Computed values

AM05 gives SrHg2Al2 (space group #69) a unit cell volume of 460.6 Å³, a number of atoms in the cell of 20 and a volume per atom of 23.03 Å³.
r²SCAN+rVV10 predicts that Sr2NbN3 (space group #15) has a volume of the unit cell (48 atoms) of 838.6 Å³.
r²SCAN predicts that Fe8Li3ZnGe4 (space group #139) (remark: doubtful: it relaxed to a cell whose proportions differ from the given one's by over 8%) has a unit cell volume (32 atoms) of 461.1 Å³ and a volume per atom of 14.41 Å³.
PBEsol+D3(BJ) predicts that HgZn3SeTe3 (space group P3m1) has a cell volume (8 atoms) of 215.9 Å³.
PBE predicts that Co3Cd3Al7 (space group #194) has a cell volume (Z = 2) of 412.1 Å³ and a volume per atom of 15.85 Å³.
r²SCAN gives Hf3Zr3PtSb2 (space group #189) a cell volume V (Z = 1) of 193.9 Å³.
r²SCAN+rVV10 predicts that SrNb2O6 (space group #60) has a conventional cell volume (Z = 4) of 477.4 Å³.
PBEsol predicts that CoPt2Si3 (space group #11) has a volume of the unit cell of 158.7 Å³, a number of formula units Z of 2 and a volume per atom of 13.23 Å³.
PBEsol gives Co2PtNi (space group #47) a cell volume V of 46.88 Å³ and a number of formula units Z of 1.
PBEsol predicts that double perovskite MgLa2GeO6 has a cell volume (hexagonal axes) of 348.5 Å³ and a number of atoms in the cell of 30.
PBEsol gives Ag2B2SeTe3 (space group C2) a unit cell volume of 352.1 Å³ and a number of formula units Z of 2.
PBEsol predicts that Nb4Ru5Pt (space group C2/m) has a unit cell volume (Z = 2) of 304.5 Å³ and a volume per atom of 15.23 Å³.
LDA gives CaZrIr (space group #129) a cell volume of 139.2 Å³ and a number of formula units Z of 2.
r²SCAN predicts that Ba4Cu3TeO12 (space group R-3m) has a unit cell volume (hexagonal axes, 60 atoms) of 805.2 Å³.
MACE-MPA-0 (machine-learned potential) predicts that SrCdF4 (space group R-3m) has a unit cell volume (hexagonal axes) of 276.3 Å³ and a number of formula units Z of 3.
SevenNet-0+D3(BJ) (machine-learned potential) gives MgSnO2 (space group Imma) a unit cell volume (Z = 4) of 263.9 Å³.
r²SCAN gives Sr2ZnPAs (space group #36) a unit cell volume (20 atoms) of 525.1 Å³.
r²SCAN gives Hf4CoSe8 (space group #12) a cell volume V of 593.7 Å³ and a number of atoms in the cell of 26.
PBEsol gives Ca4P2O (space group I4/mmm) a volume of the unit cell (14 atoms) of 296.5 Å³.
PBEsol gives rock-salt InN (space group Fm-3m) a cell volume (8 atoms) of 100.4 Å³ and a volume per atom of 12.55 Å³.
PBEsol gives AgAlS2 (space group #5) a volume of the conventional unit cell of 338.4 Å³ and a number of atoms in the cell of 16.
PBEsol predicts that MoTi5ZrN7 (space group #160) has a unit cell volume (hexagonal axes) of 407.9 Å³ and a number of atoms in the cell of 42.
HISS gives Hg5SSeTe3 (space group #8) a unit cell volume of 627.5 Å³, a number of formula units Z of 2 and a volume per atom of 31.37 Å³.
WC predicts that Mg3PdAl3SnGe (space group #174) has a unit cell volume (Z = 1) of 168.3 Å³.
r²SCAN predicts that NbRhAl2 (space group #123) has a volume of the unit cell of 59.67 Å³, a number of formula units Z of 1 and a volume per atom of 14.92 Å³.
r²SCAN gives Na4CaSI4 (space group #139) a conventional cell volume (20 atoms) of 615.4 Å³.
r²SCAN predicts that Al2Ge2O7 (space group Fdd2) has a cell volume (Z = 8) of 994.4 Å³.
HSE06 gives CsRuO3 (space group P63/mmc) a unit cell volume (10 atoms) of 186.5 Å³.
r²SCAN+rVV10 gives Li3Se4 (space group C2) a cell volume of 595.8 Å³ and a number of atoms in the cell of 28.
r²SCAN predicts that CdTlAs (space group #62) has a cell volume (Z = 4) of 307.9 Å³ and a volume per atom of 25.66 Å³.
PBEsol predicts that Zr2CuH2 (space group I4/mmm) has a volume of the unit cell (Z = 2) of 121.5 Å³.
r²SCAN+rVV10 predicts that LaAg3Sn2 (space group C2/m) has a cell volume V of 545.0 Å³ and a number of formula units Z of 4.